{"formula": "RbSnH", "sg": "Ama2, No. 40", "xc": "HSE06", "electron effective mass [m_e]": 0.18}
{"formula": "CdHg4S3Te2", "sg": "R3m, No. 160", "xc": "HSE06", "calculated band gap [eV]": 0.00}
{"formula": "ferroelectric lithium tantalate", "sg": "R3c, No. 161", "xc": "r2SCAN", "depth of the self-trapped electron's level [eV]": 0.90, "electron self-trapping energy [eV]": 0.17, "self-trapping energy of an electron on a metal or metalloid [eV]": 0.17}
{"formula": "BaAg2AlTe4", "sg": "I-42m, No. 121", "xc": "r²SCAN+rVV10", "field gradient Vzz (Al) [×10²¹ V/m²]": 0.51, "field gradient's asymmetry (Al)": 0.00, "quadrupole coupling size (Al) [MHz]": 1.79, "highest NQR line (Al) [MHz]": 0.537, "field gradient Vzz (Te) [×10²¹ V/m²]": -32.0, "field gradient's asymmetry (Te)": 0.45}